Computed values

Pd5Te8Se2 [Cm, #8] by r2SCAN+rVV10 -> N(E_F) including spin-orbit coupling 0.44 per eV per atom
MnUF6·3H2O [C2/c, #15] by r2SCAN+U -> C11 93.8 GPa, C12 35.0 GPa, C13 43.7 GPa, C22 54.4 GPa, C23 36.4 GPa, C33 114 GPa
IrSbTe [P213, #198] by GW (G0W0 from r2SCAN) -> calculated VBM–CBM gap 1.1 eV
cotunnite HfO2 [Pnma] by r2SCAN -> bulk modulus B 251 GPa; vs measured: bulk modulus = 340 GPa (PbCl2 type)
Ti2AgIn3 [P4/mmm] by r2SCAN -> closest Ti–In contact distance 2.99 Å, closest Ag–In contact distance 3.02 Å
BiMn2PaO8 [I-4m2, #119] by r2SCAN+U -> formation energy per atom -2.2 eV atom⁻¹
Sc8Cu2Al [C2/m, #12] by r2SCAN -> formation energy per atom -0.1 eV atom⁻¹
P212121 Ag2SiO3(001) on F-43m AlP(110) by r2SCAN+rVV10 -> interfacial work of separation 2.06 J m-2, shortest film–substrate distance 1.75 Å, interfacial dipole shift 0.34 eV
CaPbSiO5 [C2/c, #15] by r2SCAN -> net magnetization 0.0 μB/atom
K3(O2)2Cl [Immm, #71] by HSE06 -> calculated minimum direct band gap 2.32 eV
Sc2MnRh5B2 [P4/mbm, #127] by r2SCAN -> formation energy per atom -0.9 eV atom⁻¹
MgNb4VO12 [P1, #1] by r2SCAN+U shifted to the HSE06 gap -> calculated absorption onset energy minus bandgap 0.17 eV, threshold energy for direct absorption of 10 per micrometer 1.72 eV, α at 589 nm (direct transitions only) 13 per μm, limiting efficiency of a 0.5-micrometre-thick solar cell based on the direct absorption spectrum 27.8 %
GdNiIn2 [Cmcm, #63] by r2SCAN -> closest Ni–In contact distance 2.66 Å, closest Gd–Ni contact distance 2.91 Å
CoSn2 [I4/mcm, #140] by r2SCAN, with independent particles -> k_film(365 nm) 3.89, real part of the film's complex refractive index at 365 nm 3.98
(HCl)2(Br2) [P-1, #2] by r2SCAN+rVV10 -> main component V_zz of the EFG tensor at H 2.21 ×10²¹ V/m², H quadrupolar asymmetry parameter η_Q 0.03, magnitude of the H quadrupole coupling constant 0.153 MHz, highest nuclear quadrupole resonance frequency of hydrogen 0.116 MHz, main component V_zz of the EFG tensor at Br 101 ×10²¹ V/m², Br quadrupolar asymmetry parameter η_Q 0.12
HfHCl3 [Ima2, #46] by r2SCAN+rVV10 -> volume 32 Å3/atom